{"formula": "CsTi3Bi5", "sg": "P6/mmm", "xc": "the bands' velocities (r2SCAN, with PBEsol's spin-orbit correction)", "Drude plasma frequency from r2SCAN, SOC-corrected where applicable [eV]": 3.44}
{"formula": "HfTi2C", "sg": "Cmmm", "xc": "the bands' velocities (r2SCAN, with PBEsol's spin-orbit correction)", "Drude plasma frequency from r2SCAN, SOC-corrected where applicable [eV]": 3.78}